DFT results

DFT-r2SCAN predicts that a langasite-type La3Zn3Ge2SbO14(10-10) slab (terminated by O over La, from the bulk band edges) has a surface IP of 6.1 eV.
DFT-r2SCAN predicts that a Zn3(BO3)2(110) slab in P-1 (terminated by ZnO over ZnO2, from the bulk band edges) has a surface IP of 7.1 eV.
DFT-r2SCAN predicts that a SrO2(105) slab in I4/mmm (terminated by a half layer of SrO2 over SrO2, from the bulk band edges) has a surface IP of 4.3 eV.
DFT-r2SCAN gives the (0001) surface of Sr6GaN5 in P63/mcm (ending in half a plane of Sr over GaN3, from the bulk band edges) (remark: The ionisation energy lies outside the usual range, so it may be wrong) a surface IP of 1.4 eV.